orthorhombic MnFeO(BO3) in Pnma
functional: r2SCAN+U
bulk-to-shear modulus ratio: 2.57
compressional wave velocity: 7.28 km/s
shear sound velocity: 3.69 km/s
Debye sound velocity vD: 4.13 km/s
Debye temperature θD: 568 K
lower limit of lattice thermal conductivity: 1.7 W/(m K)